Computed values

1. CaHBr(001)/Ge2Sb2Te5(0001) junction: r2SCAN+rVV10 with HSE06 band edges valence band step from Ge2Sb2Te5 to CaHBr -2.72 eV, conduction band step from Ge2Sb2Te5 to CaHBr 2.10 eV
2. C2/m SrBi2O4(100) on P42/mnm GeO2(110), fit 2: r2SCAN+rVV10 with HSE06 band edges valence band step from GeO2 to SrBi2O4 1.05 eV, conduction band step from GeO2 to SrBi2O4 0.832 eV
3. Bi2Te2Se(0001)/InP(111)A junction, coincidence cell 2: r2SCAN+rVV10 with HSE06 band edges valence band step from InP to Bi2Te2Se -0.817 eV, conduction band step from InP to Bi2Te2Se -1.90 eV
4. AlAs(100)/SnF4(001) junction: r2SCAN+rVV10 with HSE06 band edges valence band step from SnF4 to AlAs 4.20 eV, conduction band step from SnF4 to AlAs 0.64 eV
5. AlInAs2(001) [zincblende (100)]/CdGeAs2(100) junction, coincidence cell 4: r2SCAN+rVV10 with HSE06 band edges (remark: not checked against measurements) valence band step from CdGeAs2 to AlInAs2 -0.30 eV, conduction band step from CdGeAs2 to AlInAs2 0.64 eV
6. FeP2(101)/Na2S(111) junction: r2SCAN+rVV10 with HSE06 band edges valence band step from Na2S to FeP2 1.06 eV, conduction band step from Na2S to FeP2 -0.913 eV
7. Immm Sr2PdO3(001) on Pnma La2TiO5(001): r2SCAN+rVV10 with HSE06 band edges valence band step from La2TiO5 to Sr2PdO3 1.36 eV, conduction band step from La2TiO5 to Sr2PdO3 -1.70 eV
8. NaI(100)/Y6WO12(11-20) junction: r2SCAN+rVV10 with HSE06 band edges valence band step from Y6WO12 to NaI 0.509 eV, conduction band step from Y6WO12 to NaI 0.560 eV